PdAl2O4 in Imma; r2SCAN; calculated smallest direct gap: 1.03 eV
TiF in R-3m, at 3 GPa; r2SCAN+D3(BJ); minimum optical phonon frequency ω_min at the Γ point (imaginary modes negative): 147.3 cm^-1
TlYCrBr6 in C2; HSE06; calculated VBM–CBM gap: 2.89 eV
FeCo3P4 in Pm; r2SCAN; shear modulus: 127 GPa; elastic modulus: 317 GPa; Poisson's ratio σ: 0.25; mass density: 6.61 g cm⁻³; bulk modulus: 211 GPa
Cr5IrTa6O24 in P2/m; r2SCAN+U (remark: the magnetic order is undecided); maximum magnetic moment on an individual atom: 2.45 μB; saturation magnetisation μ_0M_s: 0.09 T; ferromagnetic stabilization energy relative to the lowest competing magnetic order: -5 meV per magnetic atom
AgPdF6 in #2; r2SCAN; mean Bader charge on silver atoms: 1.36 e; mean Bader charge on palladium atoms: 1.90 e; mean Bader charge on fluorine atoms: -0.54 e
BaIn2Sn6 in Immm; r2SCAN; imaginary part of the interband dielectric function at 0.5 eV: 91; imaginary part of the interband dielectric function at 0.75 eV: 53; imaginary part of the interband dielectric function at 1 eV: 37; imaginary part of the interband dielectric function at 1.25 eV: 31; imaginary part of the interband dielectric function at 1.5 eV: 33; imaginary part of the interband dielectric function at 2 eV: 28
U2Pt2Sn in P4/mbm, +4.5% shear strain between [100] and [001]; PBEsol; average nearest-neighbour interatomic distance: 2.814 Å; minimum first-shell coordination distance d_min of U: 2.773 Å; longest U–neighbour distance in the first coordination sphere: 3.030 Å
orthorhombic BaMgF4 (010)/cubic Ge (110) interface; r2SCAN+rVV10 with HSE06 band edges; valence band lineup (BaMgF4 measured from Ge): -6.21 eV; conduction band lineup (BaMgF4 measured from Ge): 2.59 eV
BaMgSbH in P3m1; r2SCAN+rVV10; energy above the convex hull: 0.0 meV atom⁻¹; atomisation energy per atom: 3.21 eV/atom; mass density: 4.66 g cm⁻³; formation energy with SOC: -0.920 eV/atom
BaCaAl4O8 in #44, temperature: 300 K; r2SCAN; grain-interior phonon thermal conductivity parallel to a at 100 nm grain size: 3.1 W m-1 K-1; lattice contribution to the thermal conductivity along b within one grain of size 100 nm: 3.4 W m-1 K-1; single-grain lattice thermal conductivity κ_l (c axis, 100 nm grain): 3.2 W m-1 K-1
Ti2MnFe3 in P63/mmc; r2SCAN; free-carrier plasma frequency: 2.54 eV; RMS Fermi velocity: 2.63 ×10⁵ m/s; ρ_0λ product: 23.0 ×10⁻¹⁶ Ω m²; smallest principal plasma frequency: 2.52 eV; ω_p,max: 2.59 eV; resistivity–mean free path product along the best axis: 20.5 ×10⁻¹⁶ Ω m²